Computed values

With r2SCAN meta-GGA, we obtain for GdRuAl (space group No. 63) a calculated density of 8.49 g/cc, a ΔE vs. competing phases of 35 meV per atom, a cohesive energy (E_coh) of 5.16 eV/atom and a density of states at the Fermi level of 0.64 per eV per atom.
Calculations on ordered Ta0.5Nb0.5C (space group No. 115) with DFT (PBEsol) yield a calculated density of 8.969 g/cc, an average nearest-neighbor distance ⟨d_NN⟩ of 2.075 Å, a length of lattice vector a of 3.390 Å, a cell length c of 4.798 Å and a ⟨d⟩ from the Nb site to its 4 NNs of 2.080 Å.
Calculations on Lu3AlO6 (space group No. 146) with r2SCAN meta-GGA yield an average volume per atom of 12.1 Å³/atom.
Calculations on ZrOsP (space group No. 62) with r2SCAN meta-GGA yield a total magnetic moment per atom of 0.00 μB/atom.